DFT results

r²SCAN+SOC gives PtZnAg2 [P4mm] a unit cell volume (4 atoms) of 62.95 Å³ and a volume per atom of 15.74 Å³.

HSE06 hybrid DFT gives full-Heusler MnCo2Al (remark: doubtful) a unit cell volume (16 atoms) of 214.5 Å³ and a volume per atom of 13.41 Å³.